1. Na6MgH8 (space group Fm-3m): r2SCAN calculated minimum direct band gap 4.27 eV
2. BaNbAsO6 (space group P312, no. 149): r2SCAN convex hull distance ΔE_hull 74 meV per atom, crystal binding energy relative to isolated atoms 5.61 eV/atom, ρ_calc 5.03 g/cm3
3. BaNiIn4 (space group Pmma, no. 51): r2SCAN unscreened Drude plasma frequency ħω_p 3.78 eV, lowest of the three principal unscreened plasma energies 3.44 eV, ħω of the lowest plasmon 10.96 eV, LSPR quality factor −ε′/ε″ (λ = 633 nm) 0.26, α_s (opaque sample) 38 %, visible light transmittance of a 10 nm film 21 %
4. YTiO3F (space group C2/m): r2SCAN magnetic moment per atom 0.0 Bohr magnetons per atom